Calculated properties

When SnV3O9 (Cc) (temperature: 50) is calculated with Boltzmann equation in the hybrid HSE06 (remark: without scattering by spins), the average κ_L at 50 K (HSE06, BTE) is 7.69 W/(m K), the lowest directional lattice thermal conductivity at 50 K from the Boltzmann transport equation with HSE06 is 6.94 W/(m K) and the lattice thermal conductivity anisotropy ratio κ_max/κ_min at 50 K (BTE, HSE06) is 1.30.